According to r²SCAN+rVV10, harmonic, at constant volume, Sn2AgSb3 (Cc, #9) has a harmonic heat capacity at 298 K by r2SCAN of 145.2 J/(mol K).